Calculated properties

crystal  space group  system  theory  result
VCoRhIr  Pmmm, orthorhombic  -  r²SCAN  net magnetization 0.00 Bohr magnetons per atom
Co12Ni  R-3  double counting: fixed, bands: pbesol, kelvin: 600  PBEsol+DMFT at 600 K with a fixed double counting, paramagnetic  DMFT gap in the paramagnetic phase 0.0 eV; mass renormalisation factor within DMFT 2.22; coefficient of the T-linear electronic heat capacity per formula unit in DMFT 176.7 mJ/(mol K²); largest dynamically screened local magnetic moment along a single axis in the paramagnetic phase (DMFT) 0.77 μ_B; maximum root-mean-square z component of the instantaneous local moment in DMFT 1.62 μ_B
Hf4Ni4Si7  I4/mmm, tetragonal  -  r²SCAN  incompressibility 183 GPa
BaLaMgRuO6  R3, rhombohedral  -  harmonic phonons (r2SCAN, with PBEsol+U's Born charges)  min. optical phonon freq. at Γ (DFT-r2SCAN, neg. if imag.) -70 cm⁻¹; frequency of the top phonon branch at Γ at the r2SCAN level, ignoring LO-TO splitting 733 cm⁻¹; ω_min at cell-doubling q-points (r2SCAN, negative if imaginary) 27 cm⁻¹; r2SCAN most negative phonon frequency (0 if no imaginary modes) -70 cm⁻¹; highest phonon frequency calculated with r2SCAN 736 cm⁻¹